We ran r²SCAN+U shifted to the HSE06 gap on Ba2CuMgMo2F14 [#15] and found that its calculated energy difference ΔE (absorption onset minus band gap) is 0.01 eV, its photon energy hν at the 10 per micron onset of direct absorption is 2.47 eV, its direct contribution to the absorption coefficient at 589 nm is 0.00 per μm and its limiting efficiency of a 0.5-micrometre-thick solar cell based on the direct absorption spectrum is 8.2 %. We ran r²SCAN+rVV10 shifted to the HSE06 gap on InSbSe3 [#36] and found that its calculated energy difference ΔE (absorption onset minus band gap) is 0.77 eV, its photon energy hν at the 10 per micron onset of direct absorption is 1.76 eV, its direct contribution to the absorption coefficient at 589 nm is 24 per μm and its limiting efficiency of a 0.5-micrometre-thick solar cell based on the direct absorption spectrum is 11.0 %. When Cs2TlSn2Br7 [#139] is calculated with r²SCAN+rVV10 shifted to the HSE06 gap, the calculated energy difference ΔE (absorption onset minus band gap) is 0.00 eV, the photon energy hν at the 10 per micron onset of direct absorption is 2.07 eV, the direct contribution to the absorption coefficient at 589 nm is 11 per μm and the limiting efficiency of a 0.5-micrometre-thick solar cell based on the direct absorption spectrum is 32.7 %. We ran r²SCAN+rVV10 shifted to the HSE06 gap on SrCaZnBi2 [#36] and found that its calculated energy difference ΔE (absorption onset minus band gap) is 0.06 eV, its photon energy hν at the 10 per micron onset of direct absorption is 1.73 eV, its direct contribution to the absorption coefficient at 589 nm is 19 per μm and its limiting efficiency of a 0.5-micrometre-thick solar cell based on the direct absorption spectrum is 8.5 %. When AgMgF6 [#2] is calculated with r²SCAN shifted to the HSE06 gap, the calculated energy difference ΔE (absorption onset minus band gap) is 0.04 eV, the photon energy hν at the 10 per micron onset of direct absorption is 3.24 eV, the direct contribution to the absorption coefficient at 589 nm is 0.00 per μm and the limiting efficiency of a 0.5-micrometre-thick solar cell based on the direct absorption spectrum is 14.8 %. We ran r²SCAN shifted to the HSE06 gap on SnRuIrO6 [#102] and found that its calculated energy difference ΔE (absorption onset minus band gap) is 0.12 eV, its photon energy hν at the 10 per micron onset of direct absorption is 1.69 eV, its direct contribution to the absorption coefficient at 589 nm is 33 per μm and its limiting efficiency of a 0.5-micrometre-thick solar cell based on the direct absorption spectrum is 26.8 %. We ran r²SCAN+rVV10 shifted to the HSE06 gap on TlHgInCl2 [#11] and found that its calculated energy difference ΔE (absorption onset minus band gap) is 0.64 eV, its photon energy hν at the 10 per micron onset of direct absorption is 2.54 eV, its direct contribution to the absorption coefficient at 589 nm is 1.1 per μm and its limiting efficiency of a 0.5-micrometre-thick solar cell based on the direct absorption spectrum is 15.5 %. We ran r²SCAN+rVV10 shifted to the HSE06 gap on HoPaSe4 [#12] (remark: 4f levels left out) and found that its calculated energy difference ΔE (absorption onset minus band gap) is 0.34 eV, its photon energy hν at the 10 per micron onset of direct absorption is 2.77 eV, its direct contribution to the absorption coefficient at 589 nm is 0.015 per μm and its limiting efficiency of a 0.5-micrometre-thick solar cell based on the direct absorption spectrum is 14.9 %. When ZnNiPtO4 [#74] is calculated with r²SCAN+U shifted to the HSE06 gap, the calculated energy difference ΔE (absorption onset minus band gap) is 0.95 eV, the photon energy hν at the 10 per micron onset of direct absorption is 3.90 eV, the direct contribution to the absorption coefficient at 589 nm is 0.00 per μm and the limiting efficiency of a 0.5-micrometre-thick solar cell based on the direct absorption spectrum is 2.7 %. We ran r²SCAN+rVV10 shifted to the HSE06 gap on NaLiCeSe3 [P21/m] and found that its calculated energy difference ΔE (absorption onset minus band gap) is 0.25 eV, its photon energy hν at the 10 per micron onset of direct absorption is 2.07 eV, its direct contribution to the absorption coefficient at 589 nm is 12 per μm and its limiting efficiency of a 0.5-micrometre-thick solar cell based on the direct absorption spectrum is 21.0 %. We ran r²SCAN shifted to the HSE06 gap on AgCuZrS3 [#62] and found that its calculated energy difference ΔE (absorption onset minus band gap) is 0.32 eV, its photon energy hν at the 10 per micron onset of direct absorption is 2.35 eV, its direct contribution to the absorption coefficient at 589 nm is 6.6 per μm and its limiting efficiency of a 0.5-micrometre-thick solar cell based on the direct absorption spectrum is 24.6 %. When Rb2PdAuO4 [#38] is calculated with r²SCAN shifted to the HSE06 gap, the calculated energy difference ΔE (absorption onset minus band gap) is 0.12 eV, the photon energy hν at the 10 per micron onset of direct absorption is 1.39 eV and the limiting efficiency of a 0.5-micrometre-thick solar cell based on the direct absorption spectrum is 26.8 %. When Mn2FeReO6 [#14] is calculated with r²SCAN+U shifted to the HSE06 gap, the calculated energy difference ΔE (absorption onset minus band gap) is 0.05 eV, the photon energy hν at the 10 per micron onset of direct absorption is 1.09 eV, the direct contribution to the absorption coefficient at 589 nm is 10 per μm and the limiting efficiency of a 0.5-micrometre-thick solar cell based on the direct absorption spectrum is 28.8 %. When Hg3O2Cl2 [#14] is calculated with r²SCAN shifted to the HSE06 gap, the calculated energy difference ΔE (absorption onset minus band gap) is 0.49 eV, the photon energy hν at the 10 per micron onset of direct absorption is 2.88 eV, the direct contribution to the absorption coefficient at 589 nm is 2.4 per μm and the limiting efficiency of a 0.5-micrometre-thick solar cell based on the direct absorption spectrum is 21.1 %. We ran r²SCAN+rVV10 shifted to the HSE06 gap on AgZnGaSe3 [#8] and found that its calculated energy difference ΔE (absorption onset minus band gap) is 0.18 eV, its photon energy hν at the 10 per micron onset of direct absorption is 2.98 eV, its direct contribution to the absorption coefficient at 589 nm is 5.6 per μm and its limiting efficiency of a 0.5-micrometre-thick solar cell based on the direct absorption spectrum is 26.3 %. We ran r²SCAN shifted to the HSE06 gap + spin-orbit coupling on Sr3PbS4 [#47] and found that its calculated energy difference ΔE (absorption onset minus band gap) is 0.06 eV, its photon energy hν at the 10 per micron onset of direct absorption is 2.47 eV, its direct contribution to the absorption coefficient at 589 nm is 0.00 per μm and its limiting efficiency of a 0.5-micrometre-thick solar cell based on the direct absorption spectrum is 17.4 %.